Calculated properties

Compound & Space group & Functional & Frequency of the softest optical mode at the Brillouin-zone center [cm⁻¹] & top of the phonon spectrum at Γ with the LO–TO correction applied [cm⁻¹] & Average frequency ω$_{avg}$ of the polar lattice vibrations [cm⁻¹] \\
\hline
Sr$_{2}$PaP$_{3}$ & C2/c, #15 & r2SCAN+rVV10 & 84 & 319 & 145 \\